When PdRh2Se4 (Fd-3m) is calculated with hybrid DFT (HSE06), the theoretical band gap is 0.00 eV.
When hexagonal KAg5S3 (P-62c) is calculated with hybrid DFT (HSE06), the theoretical band gap is 1.20 eV.
When InGa2As3 (Cmc21) is calculated with hybrid DFT (HSE06), the theoretical band gap is 1.07 eV.
When the (010) facet of orthorhombic Sc3NiCu2 (Cmmm) (thickness t = 13.4 Å) is calculated with DFT (LDA), the theoretical band gap is 0.00 eV.
When BiTeS (C2/m) is calculated with r2SCAN+rVV10, the theoretical band gap is 0.00 eV.
When SnGe4C7 (P3m1) is calculated with DFT (r2SCAN), the theoretical band gap is 0.00 eV.
When tetragonal SrMg6AlIn (P4mm) is calculated with HSE12, the theoretical band gap is 0.00 eV.
We ran hybrid DFT (HSE06) on monoclinic C8H5MnO3 (P21/c) and found that its theoretical band gap is 5.20 eV.